Computed values

Cu2InGaSe4 (I-4, tetragonal), Sn_Ga, site fraction 1/4 by PET-MAD-S 1.6+D3(BJ) (machine-learned potential) → energy of substitution 1.34 eV
VW2Ge3Si3 (Cm), As substituting for Si (next to 2 Ge, 3 Si, 2 V and 3 W), 1 in 9 by PBEsol → energy of substitution 0.55 eV
β-V2H (C2/m, monoclinic), Cr_V, site fraction 1/24 by r2SCAN+rVV10 → energy of substitution 0.44 eV
In3Ga3P4As2 (P3m1, trigonal), Sb_As (next to 4 In), site fraction 1/6 by PBE+D3 (remark: doubtful: it includes the strain energy of another functional's geometry) → energy of substitution 0.68 eV